Simulation summary

We ran r2SCAN on kagome iron germanide and found that its first moment of the normalized iron partial phonon density of states is 219 cm-1 and its first moment of the normalized germanium partial phonon density of states is 159 cm-1.
We ran r2SCAN+rVV10 on NaTlSnBr6 (P-31c, trigonal) and found that its m_e* (DOS) is 3.5 m0, its N_C (300 K) is 1.6e+20 cm^-3, its energy separation between the two lowest conduction bands is 0.00 eV, its m_h* is 1.2 m0, its valence-band density-of-states effective mass is 2.3 m0 and its N_v at room temperature is 9e+19 cm^-3.
We ran r2SCAN on La2Ir (P4_2/mnm, tetragonal) and found that its imaginary part of the interband dielectric function at 3 eV is 13 and its imaginary part of the interband dielectric function at 5 eV is 8.8.
When NiMnTeS (R3m, rhombohedral) is calculated with r2SCAN+rVV10, the energy of exfoliation is 24.2 meV Å⁻², the E_exfoliation is 79 meV per atom, the Fermi-level DOS of the isolated layer is 0.39 per eV per atom, the electrostatic potential step across the monolayer is 0.63 eV and the single-layer total magnetization is 3.5 μB per formula unit.
When positive charge carriers (holes) in HgZn3S4 (Pmn2_1, orthorhombic) is calculated with r2SCAN + spin-orbit coupling, the maximum power factor per unit relaxation time (PF/τ) for Seebeck magnitudes ≥ 100 μV/K at room temperature is 8.6 ×10¹⁰ W/(m K² s).
We ran r2SCAN+rVV10 on GeSiSe4 (Pc) and found that its mean atomic volume is 26.0 Å³ per atom.
We ran r2SCAN on Cu2Sb3 (R-3c, rhombohedral) and found that its DOS at the Fermi level (SOC included) is 0.36 per eV per atom.
When Mg3RhPt2 (P-3m1, trigonal) is calculated with r2SCAN, the (ρλ)_max (worst transport axis) is 19.3 ×10⁻¹⁶ Ω m².